First-principles data

- intermetallic Ti2Pd2Zn3 (space group C2/m, monoclinic): r2SCAN meta-GGA ρλ along the worst axis 29.3 ×10⁻¹⁶ Ω m²
- intermetallic Y5Ru3 (space group I4/mcm, tetragonal): r2SCAN meta-GGA ρλ along the worst axis 31.3 ×10⁻¹⁶ Ω m²
- AgPd2Te2 (silver palladium telluride) (space group C2/m, monoclinic): r2SCAN meta-GGA ρλ along the worst axis 11.6 ×10⁻¹⁶ Ω m²
- VMoGaC (vanadium molybdenum gallium carbide) (space group P-6m2, hexagonal): r2SCAN meta-GGA ρλ along the worst axis 75.3 ×10⁻¹⁶ Ω m²
- intermetallic PdPtZn4 (space group C2/m, monoclinic): r2SCAN meta-GGA ρλ along the worst axis 14.7 ×10⁻¹⁶ Ω m²
- Zr3Se (zirconium selenide) (space group P42/n, tetragonal): r2SCAN meta-GGA ρλ along the worst axis 42.7 ×10⁻¹⁶ Ω m²
- intermetallic BaAg3 (space group Pmmn, orthorhombic): r2SCAN meta-GGA ρλ along the worst axis 60.3 ×10⁻¹⁶ Ω m²
- Nb14IrGa (space group Cmmm): r2SCAN meta-GGA ρλ along the worst axis 14.9 ×10⁻¹⁶ Ω m²
- intermetallic LaNbIr2Al (space group I-4m2, tetragonal): r2SCAN meta-GGA ρλ along the worst axis 15.9 ×10⁻¹⁶ Ω m²
- Ca3Rh2H (calcium rhodium hydride) (space group C2/c, monoclinic): r2SCAN meta-GGA ρλ along the worst axis 77.8 ×10⁻¹⁶ Ω m²
- Ca3Cu8Ga3 (space group C2/m): r2SCAN meta-GGA ρλ along the worst axis 19.2 ×10⁻¹⁶ Ω m²
- Pd8Bi2Te (space group C2/m): r2SCAN meta-GGA ρλ along the worst axis 28.6 ×10⁻¹⁶ Ω m²
- HfZnGa (space group P63/mmc): r2SCAN meta-GGA ρλ along the worst axis 24.4 ×10⁻¹⁶ Ω m²
- intermetallic Sc3Pd2Ga4 (space group C2/m, monoclinic): r2SCAN meta-GGA ρλ along the worst axis 33.2 ×10⁻¹⁶ Ω m²
- intermetallic Sc2Pt7Al12 (space group P-6, hexagonal): r2SCAN meta-GGA ρλ along the worst axis 31.0 ×10⁻¹⁶ Ω m²
- Mg2CoGe2 (magnesium cobalt germanide) (space group C2/m, monoclinic): r2SCAN meta-GGA ρλ along the worst axis 36.3 ×10⁻¹⁶ Ω m²
- Ba2ZnGa4Al3 (space group P-4m2): r2SCAN meta-GGA ρλ along the worst axis 36.8 ×10⁻¹⁶ Ω m²
- intermetallic Nb2Cr3Al (space group R-3m, rhombohedral): r2SCAN meta-GGA ρλ along the worst axis 15.3 ×10⁻¹⁶ Ω m²
- DyNi4As2 (dysprosium nickel arsenide) (space group P42/mnm, tetragonal): r2SCAN meta-GGA ρλ along the worst axis 22.4 ×10⁻¹⁶ Ω m²
- intermetallic TaNb4W4 (space group I4/mmm, tetragonal): r2SCAN meta-GGA ρλ along the worst axis 10.0 ×10⁻¹⁶ Ω m²
- intermetallic Mg12Pd6Ga (space group R-3, rhombohedral): r2SCAN meta-GGA ρλ along the worst axis 16.5 ×10⁻¹⁶ Ω m²
- intermetallic La5Ni2 (space group C2/c, monoclinic): r2SCAN meta-GGA ρλ along the worst axis 33.6 ×10⁻¹⁶ Ω m²
- BaZn4Ga2 (space group Cmmm): r2SCAN meta-GGA ρλ along the worst axis 17.1 ×10⁻¹⁶ Ω m²
- CuMn3O8 (copper manganese oxide) (space group R-3m, rhombohedral): r2SCAN+U+rVV10 ρλ along the worst axis 140 ×10⁻¹⁶ Ω m², current spin polarization -98 %
- InSn4S5 (space group I4/m): r2SCAN meta-GGA ρλ along the worst axis 54.9 ×10⁻¹⁶ Ω m²
- intermetallic NbPd15Sn4 (space group P4/mmm, tetragonal): r2SCAN meta-GGA ρλ along the worst axis 144 ×10⁻¹⁶ Ω m²
- WCo2RuP4 (tungsten cobalt ruthenium phosphide) (space group P-6m2, hexagonal): r2SCAN meta-GGA ρλ along the worst axis 45.3 ×10⁻¹⁶ Ω m²
- MgZr3Co2 (space group P4/mmm): r2SCAN meta-GGA ρλ along the worst axis 75.2 ×10⁻¹⁶ Ω m²
- intermetallic Y2Ni4GaSn3 (space group P-4m2, tetragonal): r2SCAN meta-GGA ρλ along the worst axis 22.6 ×10⁻¹⁶ Ω m²
- UZrRh6 (space group P4/mmm): r2SCAN meta-GGA ρλ along the worst axis 11.4 ×10⁻¹⁶ Ω m²
- TlMn2Se4 (thallium manganese selenide) (space group P2/m, monoclinic): r2SCAN+rVV10 ρλ along the worst axis 49.5 ×10⁻¹⁶ Ω m², current spin polarization 100 %
- Y2Pd3AuSi4 (yttrium palladium gold silicide) (space group P-4m2, tetragonal): r2SCAN meta-GGA ρλ along the worst axis 15.7 ×10⁻¹⁶ Ω m²